Sn$_{4}$Pd (space group No. 68) / DFT-r2SCAN / unit cell volume 482.8 Å³ / number of formula units Z 4 / volume per atom 24.14 Å³